Simulation summary

According to PBEsol, tetragonal Ti₂NiSi₂ in P4/mbm has a near-Fermi-level density of states (DOS, window half-width ≈ 0.4 eV) of 0.582 states/eV per atom, a polycrystalline shear modulus in the Voigt-Reuss-Hill approximation of 109.2 GPa, a Hill-averaged Young's modulus of 270.4 GPa, a c11 of 298.4 GPa, a c12 of 104.4 GPa and a c13 of 123.4 GPa.
According to r²SCAN+rVV10, hexagonal La₆RuBi₂ in P-62m has a mean Bader basin volume V_Bader of La of 28.4 Å^3, a mean Bader basin volume V_Bader of Ru of 31.8 Å^3 and a mean Bader basin volume V_Bader of Bi of 42.1 Å^3.
At the r²SCAN and r²SCAN+rVV10 level, triclinic C₄H₁₂O₁₄P₂Zn in P-1 shows a maximum polar-mode LO frequency ωLO of 3594 1/cm.
At the r2SCAN level, Y4InSnC2 in P-6m2 shows an absorption cross section per unit volume of a small sphere in water from 400 to 700 nm of 25 μm²/μm³ and an absorption cross section per unit volume of a small sphere in water from 700 to 1350 nm of 5.7 μm²/μm³.
At the r2SCAN level, Hg2Mg2SeTe3 in P3m1 shows a calculated density of 5.705 g/cm^3, an avg. NN distance rNN of 2.756 angstrom, a lattice parameter a of 4.545 angstrom, a cell length c of 14.83 angstrom and an avg. NN distance at the Mg site (4 neighbors) of 2.788 angstrom.
According to r2SCAN, tetragonal Zr₁₀AlSnSb₄ in I422 has an absorption cross section per unit volume of a small sphere in water from 400 to 700 nm of 16 μm²/μm³ and an absorption cross section per unit volume of a small sphere in water from 700 to 1350 nm of 6.2 μm²/μm³.
According to r2SCAN, the (10-1) surface plane of monoclinic Sc₂(SeO₃)(SeO₄)(TeO₃) in P2₁/c (top layer half a layer of O, then O, O, half a layer of O, 2 O, SeTe, O, Sc₂O₂, Se₂O₂, Sc₂O₂, O, SeTe, 2 O and 2 O) has a γ_surf of 0.52 J m⁻².
According to r2SCAN, hexagonal LiCdBO₃ in P-6 (evaluated at temperature T = 600 K) has a median group velocity of heat-carrying phonons along the direction of highest thermal conductivity of 2.8 km s⁻¹ and a median heat-carrier lifetime in the most thermally conductive direction of 2.9 ps.
At the r2SCAN level, YMg3Zn in P21/m shows an incompressibility of 48 GPa.
According to r2SCAN, hexagonal Hf₆PtIn₂ in P-62m has a DOS at the Fermi level of 0.72 per eV per atom.
At the HSE06 level, tetragonal LaCuAl₂Ga in I4mm (biaxially strained by +3% in the (001) plane, cell otherwise fixed) shows a softest optical mode frequency at q = 0 (negative if unstable) of 95.26 1/cm.
According to r²SCAN with HSE06 band edges, the nitrogen self-interstitial (Nᵢ) in cubic InN (host decomposition products as atomic reservoirs) (remark: further charges may be stable) has a formation energy at the VBM for charge state +3 of 1.95 eV, a formation energy at the VBM for charge state +2 of 1.75 eV and a formation energy at the VBM for charge state +1 of 2.20 eV.